The (100) surface of Zr6MoAg (space group C2/m) (7.0 Å film) was studied in BEEF-vdW, where its mean density of states in a window of roughly ±0.2 eV centred on EF equals 1.263 states/eV per atom.